crystal & symmetry & functional & degree of transport spin polarisation [%] \\
\hline
CsK2VBr8 & P2/m & r²SCAN+rVV10 & -1 \\
Ba$_{2}$IrO$_{4}$ & I4/mmm & r2SCAN meta-GGA & -66 \\
RbPu$_{3}$O$_{9}$ & P-1 & r²SCAN+U & 100 \\
Ta$_{4}$MoSe$_{9}$S & R3m & r²SCAN+rVV10 & 2 \\